Compound  Symmetry  Case  Theory  Remark  Result
monocarboaluminate (Ca4Al2(CO3)(OH)12·5H2O)  -  -  r2SCAN+rVV10 and r2SCAN  -  electron Frohlich coupling 2.65; electron polaron binding 196 meV; electron polaron mass 0.95 m_e; hole Frohlich coupling 23.7; mean longitudinal polar phonon 71 meV
Bi3ScO6  R-3  O vacancy, site 18f at 0.05 0.2 0.39  hybrid DFT (HSE06)  further charges may be stable  transition level above valence band (+2/0) 2.10 eV; transition level below conduction band (+2/0) 1.36 eV
V3AuN  Cmmm  -  DFT (r2SCAN)  -  magnetic moment 0.0 μB/atom
K4AgU3S8  R-3m  -  r2SCAN+rVV10  -  mean Bader charge (K) 0.80 e; mean Bader charge (Ag) 0.49 e; mean Bader charge (U) 2.05 e; mean Bader charge (S) -1.23 e